Calculated properties

Calculations on Cu₄BaN₂ (Cmmm) with r2SCAN yield a total spin moment of 0.00 μB/formula unit.

Calculations on RhLaGe (Pnma) with r2SCAN yield a total spin moment of 0.00 μB/formula unit.

With PBE, we obtain for Ca₅B₃O₉F (Cm) a total spin moment of 0.00 μB/formula unit.

Calculations on RhPS (P2₁3) with r2SCAN+rVV10 yield a total spin moment of 0.00 μB/formula unit.

With revPBE, we obtain for Ce₁₅B₈N₂₅ (R3̄c) a total spin moment of 5.41 μB/formula unit.

Calculations on IrMn₃Sc₂ (R3̄m) with PBEsol (remark: doubtful; another spin order may be lower) yield a total spin moment of 1.04 μB/formula unit.

Calculations on TaMnC₂ (Amm2) with r2SCAN (remark: another spin order may be lower) yield a total spin moment of 2.14 μB/formula unit.

Calculations on CsOsCl6 (R-3) with HSE06 yield a total spin moment of 0.00 μB/formula unit.

With r2SCAN, we obtain for Al8Mo11ReN24 (Pmm2) a total spin moment of 0.00 μB/formula unit.

Calculations on ZrV3S5Te3 (P3m1) with SCAN+rVV10 (remark: another spin order may be lower) yield a total spin moment of 3.74 μB/formula unit.

Calculations on GaMgSc (P4/nmm) with r2SCAN yield a total spin moment of 0.4 μB/formula unit.

Calculations on SiP2 (Pnma) with HSE06 yield a total spin moment of 0.00 μB/formula unit.

With r2SCAN+rVV10, we obtain for CaLa2S4 (I-42d) a total spin moment of 0.00 μB/formula unit.

Calculations on Cu5Co7 (P3m1) with HSE06 (remark: another spin order may be lower) yield a total spin moment of 13.29 μB/formula unit.

With r2SCAN+U, we obtain for WRb₂ClF₆ (P1) a total spin moment of 1.0 μB/formula unit.

Calculations on Cu₇Co₂ (P3̄1m) with BLYP (remark: another spin order may be lower) yield a total spin moment of 2.81 μB/formula unit.

Calculations on RuMo₂Ti₂ (R3̄m) with r2SCAN yield a total spin moment of 0.00 μB/formula unit.

With r2SCAN, we obtain for Ga₂PdV (P4/mmm) a total spin moment of 0.00 μB/formula unit.

With r2SCAN+rVV10, we obtain for CrMn₂Te₆ (C2/m) (remark: another spin order may be lower) a total spin moment of 8.68 μB/formula unit.

Calculations on Sn₄AlCsGe (Fdd2) with r2SCAN yield a total spin moment of 0.00 μB/formula unit.

Calculations on TaAs (P63/mmc) with r2SCAN yield a total spin moment of 0.00 μB/formula unit.

With r2SCAN+U, we obtain for MgCa₃Si₂O₈ (Pmc2₁) a total spin moment of 0.00 μB/formula unit.

Calculations on Co₂P (Fm3̄m) with r2SCAN yield a total spin moment of 0.00 μB/formula unit.

Calculations on Fe₄RbBaAs₄ (Cmmm) with PBE (remark: another spin order may be lower) yield a total spin moment of 1.93 μB/formula unit.